Simulation summary

r²SCAN+U + SOC predicts that conduction electrons in cesium hexafluoronickelate(IV) [#225] (remark: The electrons are so heavy that they may hop rather than move in bands, which the calculation assumes) has a Seebeck coefficient (1e+18 cm⁻³ doping, 900 K) of -838 μV/K, a Seebeck coefficient (1e+19 cm⁻³ doping, 900 K) of -639 μV/K, a Seebeck coefficient (1e+20 cm⁻³ doping, 900 K) of -440 μV/K and a Seebeck coefficient (1e+21 cm⁻³ doping, 900 K) of -239 μV/K.
r²SCAN+rVV10 gives C20H20N4 [#2] an E(VB) − E(VB−1) of 0.00 eV.